formula; space group; lab value; method; result
Tl2Sr3I8; C2/m; -; r2SCAN+rVV10; "energy above hull 56 meV/atom; cohesive energy 3.23 eV/atom; density 4.50 g/cm³; formation energy with spin-orbit coupling -1.483 eV/atom"
MnTlGe2Cl8; P-1; -; r2SCAN+U+rVV10; "energy above hull 132 meV/atom; density 3.52 g/cm³; formation energy with spin-orbit coupling -1.024 eV/atom"
YScO4; Cm; -; r²SCAN; "energy above hull 76 meV/atom; cohesive energy 6.40 eV/atom; density 4.67 g/cm³"
TlC4O2F2; P-1; -; r²SCAN; "energy above hull 264 meV/atom; cohesive energy 5.33 eV/atom; density 4.40 g/cm³; formation energy with spin-orbit coupling -0.867 eV/atom"
CoZnCa4Si4O14; P-4; -; r2SCAN+U; "energy above hull 11 meV/atom; density 3.37 g/cm³"
ThLiRbTe3; Cmcm; -; r2SCAN+rVV10; "energy above hull 0.0 meV/atom; cohesive energy 4.13 eV/atom; density 5.54 g/cm³; formation energy with spin-orbit coupling -1.407 eV/atom"
tetragonal Aurivillius-phase barium bismuth titanate; -; BaBi4Ti4O15 (bismuth layer structure): density = 7.473 g/cm³ (theoretical (X-ray) density); r²SCAN; "energy above hull 54 meV/atom; cohesive energy 5.49 eV/atom; density 7.74 g/cm³; formation energy with spin-orbit coupling -2.385 eV/atom"
Sn2Cs2Se2S; C2/m; -; r2SCAN+rVV10; "energy above hull 38 meV/atom; cohesive energy 3.37 eV/atom; density 4.80 g/cm³; formation energy with spin-orbit coupling -0.939 eV/atom"
Fe5Sb(PO4)6; P1; -; r2SCAN+U; "energy above hull 23 meV/atom; density 3.64 g/cm³; formation energy with spin-orbit coupling -2.161 eV/atom"
Ga2BaSb2O7; R32; -; r²SCAN; "energy above hull 9 meV/atom; cohesive energy 4.75 eV/atom; density 4.84 g/cm³; formation energy with spin-orbit coupling -2.021 eV/atom"
PtAc2N2; I4/mmm; -; r²SCAN; "energy above hull 0.0 meV/atom; cohesive energy 5.74 eV/atom; density 11.44 g/cm³; formation energy with spin-orbit coupling -1.263 eV/atom"
TiSc2O5; Pnma; -; r²SCAN; "energy above hull 32 meV/atom; cohesive energy 7.00 eV/atom; density 4.06 g/cm³"
NaLi2MnCO7P; P-1; -; r2SCAN+U; "energy above hull 22 meV/atom; density 2.84 g/cm³"
Ba2P3; P2_1/c; -; r2SCAN+rVV10; "energy above hull 34 meV/atom; cohesive energy 4.12 eV/atom; density 4.34 g/cm³"
C6H20N4Si; P-1; -; r2SCAN+rVV10; "energy above hull 201 meV/atom; cohesive energy 3.93 eV/atom; density 1.13 g/cm³"
C10H18N2O6Zn2; P2_1/c; -; r2SCAN+rVV10; "energy above hull 108 meV/atom; cohesive energy 4.44 eV/atom; density 2.17 g/cm³"